Calculated properties

Co4Ga3Al in P4/mmm by DFT-r2SCAN => absorptive part ε2 of the complex permittivity for 633 nm light 17
Ti4Co7Ge6 in Im-3m by DFT-r2SCAN => real relative permittivity (n² − k²) at 633 nm 6.5, absorptive part ε2 of the complex permittivity for 633 nm light 26
SrRh6P4 in P-6m2 by DFT-r2SCAN => real relative permittivity (n² − k²) at 633 nm 7.1, absorptive part ε2 of the complex permittivity for 633 nm light 22
Ba3RhPt6B2 in R-3m by DFT-r2SCAN => real relative permittivity (n² − k²) at 633 nm -0.10, absorptive part ε2 of the complex permittivity for 633 nm light 16